Calculated properties

crystalline MoZrN2 on amorphous HfSiO4 with 2 O/nm² between them
functional: r2SCAN
remark: a learned potential made the glass
workfunction of the detached gate metal: 4.641 eV
unrelaxed interfacial separation energy per unit area: 2.847 J/m²

AlInO₂ [R3̄m, rhombohedral]
functional: r2SCAN
N(E_F): 0.001 per eV per atom

(100) CoU surface [I2₁3, cubic], Co termination above U
functional: r2SCAN
half the trace of the surface stress tensor (tensile positive): 2.1 N/m

(010) RuTa₂Sc surface [Immm, orthorhombic], film 4.5 angstroms in thickness
functional: r2SCAN+SOC
computed energy gap: 0.00 eV

TaNi2Cu [Pmmn]
functional: r2SCAN
NN Ni–Cu separation: 2.49 Å
NN Ta–Ni separation: 2.54 Å

Sc₂O₃(100) (Ia3̄) covered by W₅Si₃(100) (I4/mcm)
functional: r2SCAN+rVV10
minimum interfacial distance: 1.91 Å
interface dipole: 2.46 eV

IrNiSi [F4̄3m, cubic]
functional: r2SCAN
remark: metallic, and in good metals electrons carry most of the heat
electronic thermal conductivity LσT at 300 K (Wiedemann–Franz): 170 W/(m·K)
ratio of bulk modulus to shear modulus: 2.66
longitudinal sound velocity v_L: 5.52 km/s
transverse elastic wave velocity v_t: 2.76 km/s
Debye velocity: 3.10 km/s
Θ_D: 388 K
κ_L,min: 1.1 W/(m·K)

PbSnW₆ [Pm3̄, cubic], superlattice with a 1 + 1 repeat
functional: AM05
589 nm reflectivity: 57.04 %
refractive index at 589 nm: 4.494
extinction coefficient at 589 nm: 3.414
refractive index at 193 nm: 1.757
extinction coefficient at 193 nm: 2.551

Bi₂SnIn₉ [P4/mmm, tetragonal], neutral Vac_In (site 2 of 4), cell size N_atoms = 24
functional: r2SCAN
mean outward displacement of first-shell atoms from the defect site: -0.092 Å
displacement d_max of the most displaced host atom: 0.196 Å

LiRbTeBr₆ [P312, trigonal]
functional: PET-MAD-S 1.6 (machine-learned potential)
lowest optical-branch frequency at the BZ center (negative for an imaginary mode): 32.99 cm⁻¹

PdMnO₄ [C2/m, monoclinic]
functional: r2SCAN+U+rVV10
magnetic moment per atom: 0.00 μB/atom

GaIn₃O₆ [Pnma, orthorhombic]
functional: HSE06
computed direct band gap: 2.83 eV
computed E_g (with SOC): 2.80 eV

TlK₃S₃ [C2/m, monoclinic]
functional: r2SCAN+rVV10
EFG V_zz (Tl): 28.9 ×10²¹ V/m²
asymmetry parameter η of the Tl EFG tensor: 0.58

Bi₂Hg₃S₂Cl₈ [C2/m, monoclinic], +0.8% biaxial strain parallel to (100)
functional: LDA
m_e*: 1.30 m₀

chalcopyrite CdSiAs2 [I-42d]
functional: HSEsol
total (electronic + ionic) dielectric constant: 12.7

strontium metavanadate [P3̄1m, trigonal], n-type carriers
functional: HSE06 + SOC
maximum PF/τ at 300 K: 22 ×10¹⁰ W/(m K² s)
maximum PF/τ at 600 K: 42 ×10¹⁰ W/(m K² s)
maximum PF/τ at 900 K: 57 ×10¹⁰ W/(m K² s)